Calculated properties

[DFT-r2SCAN] tetragonal NbSiSb in P4/nmm, H interstitial: H binding energy (one added atom) = -1.15 eV, change in cell volume induced by one extra hydrogen atom = 3.7 Å^3, change in total magnetization of the cell upon insertion of one H atom = 0.00 Bohr magnetons
[DFT-r2SCAN] LaThNi4 in P4/nmm, interstitial H: H binding energy (one added atom) = 0.92 eV, change in cell volume induced by one extra hydrogen atom = 7.0 Å^3, change in total magnetization of the cell upon insertion of one H atom = 0.00 Bohr magnetons